Formula  Space group  Case  Method  Surface electron affinity [eV]
La2O5Pd2 (101) surface  P4_2/m  8.5 Å film  HISS  3.12